First-principles data

1. BaPdAg2In (Imm2): r2SCAN hyperbolic bandwidth 0.00 eV, ⟨ε2^inter⟩ (800–2500 nm) 33
2. La2Pd4InAl3 (P-4m2): r2SCAN La 5d orbital occupancy per atom 2.0, DOS-weighted average of E − EF over occupied La 5d states -2.34 eV, La 4f orbital occupancy per atom 0.1, DOS-weighted average of E − EF over occupied La 4f states -1.90 eV, Pd 4d orbital occupancy per atom 9.3, DOS-weighted average of E − EF over occupied Pd 4d states -3.53 eV
3. Bi4SnS7 (P-3m1), conduction-band electrons: r²SCAN+SOC (remark: The undoped crystal's own electrons and holes change the coefficient by 10 μV/K or more up to 10¹⁸ per cm³ at 300 K, up to 10¹⁹ at 600 K and up to 10¹⁹ at 900 K, and the second set's often at heavier doping and lower temperature too. Those values hang on the gap, and on giving electrons and holes the same relaxation time. r2SCAN usually makes a gap too narrow. HSE06 gives these bands a gap of 0.50 eV) thermopower at 300 K for a doping level of 1e+18 cm⁻³ -340 μV/K, thermopower at 300 K for a doping level of 1e+19 cm⁻³ -168 μV/K, thermopower at 300 K for a doping level of 1e+20 cm⁻³ -42 μV/K
4. Sr2Ni(BO3)2 (C2/m): r²SCAN+U (remark: without LO-TO splitting) ω_max(Γ) 1258 cm⁻¹
5. CaCo6Sb4 (P-6m2): r2SCAN average net Bader charge per Ca atom 1.35 e, average net Bader charge per Co atom -0.04 e, average net Bader charge per Sb atom -0.28 e
6. Cu16Cd8Sn7ReTe16S16 (Fmm2): r²SCAN+rVV10 G 21 GPa, modulus of elasticity in tension 57 GPa
7. LaTl2Sn (P4/mmm), 119Sn Mössbauer spectrum: r2SCAN δIS (Sn, rel. to CaSnO3 or SnO2) 2.38 mm/s, Sn quadrupole splitting -1.82 mm/s, tin electric field gradient (Vzz) 22.0 ×10²¹ V/m², quadrupole asymmetry parameter for tin 0.00
8. Cu3NbSe3S (R3m): r²SCAN+SOC σaa/τ at zero doping and T = 900 K 0.00080 ×10¹⁸ per Ω m s, c-axis electrical conductivity per relaxation time σ/τ of the undoped material at 900 K 0.00077 ×10¹⁸ per Ω m s